Formula, Symmetry, Functional, Electron effective mass [mₑ]
In7AlN8, Pm, r2SCAN meta-GGA, 0.05